DFT results

* CaZr4S8 in C2/m, #12: r²SCAN energy above hull 14 meV/atom, cohesive energy 5.64 eV/atom, states at Fermi level 0.40 per eV per atom, unenhanced Sommerfeld coefficient 12.2 mJ/(mol K²), density 3.47 g/cm³
* BaSrIrCu in R3m: r2SCAN+rVV10 energy above hull 27 meV/atom, cohesive energy 4.13 eV/atom, states at Fermi level 0.39 per eV per atom, unenhanced Sommerfeld coefficient 3.64 mJ/(mol K²), density 6.18 g/cm³, formation energy with spin-orbit coupling -0.139 eV/atom